Simulation summary

triclinic C₄₀H₂₄CuN₆O₆ (space group P-1, No. 2) by r2SCAN+rVV10 -> VB effective density of states at 300 K 2e+20 per cm³, ΔE to next VB (same spin) 0.00 eV, absolute VBM↑–VBM↓ separation 0.08 eV
KNiH9C2O10 (space group P-1) by r2SCAN+U -> VB effective density of states at 300 K 7.6e+19 per cm³, ΔE to next VB (same spin) 0.47 eV, absolute VBM↑–VBM↓ separation 0.47 eV
trigonal Cr₂RbCs₃Br₉ (space group P-3m1, No. 164) by r2SCAN+U+rVV10 -> VB effective density of states at 300 K 7.7e+19 per cm³, ΔE to next VB (same spin) 1.29 eV, absolute VBM↑–VBM↓ separation 1.35 eV
monoclinic NpHg₃Se₂Cl₆ (space group C2/m, No. 12) by r2SCAN+rVV10 -> VB effective density of states at 300 K 1.5e+20 per cm³, ΔE to next VB (same spin) 0.01 eV, absolute VBM↑–VBM↓ separation 0.55 eV
monoclinic InMnAc₂O₆ (space group C2/m, No. 12) by r2SCAN+U -> VB effective density of states at 300 K 1.9e+19 per cm³, ΔE to next VB (same spin) 1.66 eV, absolute VBM↑–VBM↓ separation 1.53 eV
rhombohedral MnBeK₂Cl₆ (space group R32, No. 155) by r2SCAN+U+rVV10 -> VB effective density of states at 300 K 2.9e+20 per cm³, ΔE to next VB (same spin) 0.00 eV, absolute VBM↑–VBM↓ separation 0.88 eV
Ba4CeV3O12 (space group Im-3m) by r2SCAN+U -> VB effective density of states at 300 K 3.4e+20 per cm³, ΔE to next VB (same spin) 0.00 eV, absolute VBM↑–VBM↓ separation 1.14 eV
AgPuBr5 (space group C2/c) by r2SCAN+rVV10 -> VB effective density of states at 300 K 5.3e+20 per cm³, ΔE to next VB (same spin) 0.00 eV, absolute VBM↑–VBM↓ separation 0.09 eV